DFT results

Crystal, Space group, Theory, Bulk modulus B0 [GPa]
o-MgB12C2, -, DFT (r2SCAN), 234
Hg4OF6, P63mc, DFT (r2SCAN), 97
V4Mo3Al, P4/mmm, DFT (r2SCAN), 214
La2Ag4In5, Immm, DFT (r2SCAN), 64
magnesium cyanamide (MgCN2), C2/m, DFT (r2SCAN), 109
La2GaTe, P4/mmm, DFT (r2SCAN), 53
Ca2Ni2Ga, Immm, DFT (r2SCAN), 59
La3Ru2Ag, P4/mmm, DFT (r2SCAN), 72